Computed values

alpha-Ta2C (P-3m1) (+0.8% biaxial strain in the (11-20) plane) was studied in r²SCAN, where its strain normal to the (11-20) plane equals -0.510 %.
A S vacancy (V$_\text{S}$) in Zr$_{7}$Cu$_{4}$S$_{16}$ (#160) (9b site (0.17, 0.83, 0.02), under growth conditions most favorable to the defect) was studied in r²SCAN with HSE06 band edges (remark: further charges may be stable), where its formation energy with Fermi level in mid gap equals 0.73 eV.